Calculated properties

Ca2IrB in R3m by r2SCAN+rVV10 → Ca 3d partial density of states at the Fermi level per eV per Ca atom 0.47, Ir 5d partial density of states at the Fermi level per eV per Ir atom 0.41, B 2p partial density of states at the Fermi level per eV per B atom 0.24
Ba2YRuO6 in Fm-3m by r2SCAN → shortest Ru–O bond length 1.96 Å, shortest Y–O bond length 2.22 Å, shortest Ba–O bond length 2.95 Å
Ag5Al in P4/mmm, -1.5% uniaxial strain along [100] by r2SCAN → lowest optical-branch frequency at the BZ center (negative for an imaginary mode) 54.71 cm^-1
ScNi2Ir in No. 123 by r2SCAN → reflectance at a wavelength of 450 nm 59 %, reflectance at a wavelength of 550 nm 61 %, reflectance at a wavelength of 633 nm 56 %, reflectance at a wavelength of 650 nm 55 %
Y4InCBi in No. 63 by r2SCAN → reflectance at a wavelength of 450 nm 39 %, reflectance at a wavelength of 550 nm 39 %, reflectance at a wavelength of 633 nm 45 %, reflectance at a wavelength of 650 nm 45 %
ZrNbRu4InSn in No. 123 by HSE06 → calculated minimum direct energy gap 0.57 eV
Cs2TlVF6 in R-3m by r2SCAN+U → shortest V–F bond length 1.95 Å, shortest Tl–F bond length 2.67 Å, shortest Cs–F bond length 3.27 Å
La8W2Te4SeS in No. 12 by HSE06 → ΔEf -1.1 eV per atom
C6HN2OS4 in No. 43 by r2SCAN+rVV10 → bare plasma frequency ωpl 0.64 eV, square root of the mean-square Fermi velocity 0.82 ×10⁵ m/s, ρλ 104 ×10⁻¹⁶ Ω m², plasma frequency along the direction where it is lowest 0.32 eV, largest intraband plasma frequency 0.90 eV, ρλ along the most favorable axis 56.0 ×10⁻¹⁶ Ω m²
Nb2NiRh3 in No. 65 by r2SCAN → compression modulus 246 GPa
Ag2NiGaF8 in P2/m by r2SCAN+U shifted to the HSE06 gap → refractive index extrapolated to infinite wavelength 2.27, clamped-ion dielectric permittivity ε(∞) 5.17, refractive index at a wavelength of 589 nm 1.71, zero-frequency electronic birefringence Δn(0) 1.513, birefringence (λ = 589 nm) 0.874, photon energy at which the direct absorption coefficient reaches 1 μm⁻¹ 0.74 eV
Ni3Cu2 in R-3m by r2SCAN → volume per atom 11 A^3/atom
Sr3Ga2ZrO8 in No. 164 by r2SCAN → Vzz(Ga) -10.8 ×10²¹ V/m², asymmetry parameter of the electric field gradient at Ga 0.00, Ga quadrupolar coupling constant CQ (absolute value) 44.8 MHz, Ga NQR frequency ν_NQR (highest line) 22.4 MHz, Vzz(Zr) -3.88 ×10²¹ V/m², asymmetry parameter of the electric field gradient at Zr 0.00
Pa3As4 in No. 220, As_i^0, 28-atom host supercell, As-rich regime by r2SCAN → energy of formation 2.3 eV
LaCu9Zn2 in I41/amd by r2SCAN → unscreened free-electron (Drude) plasma energy 3.96 eV, lowest unscreened intraband plasma energy over electric-field directions 3.61 eV, energy of the lowest plasmon mode 11.78 eV, Q_LSP (−ε′/ε″) at 633 nm 1.5, solar absorptance of an opaque sample 25 %, visible transmittance T_vis at a film thickness of 10 nm 38 %
Sc5Ni2Bi in I4/mcm by r2SCAN → elastic stiffness C11 88.5 GPa, elastic stiffness C12 46.6 GPa, elastic stiffness C13 54.6 GPa, elastic stiffness C33 52.2 GPa, elastic stiffness C44 43.3 GPa, elastic stiffness C66 6.6 GPa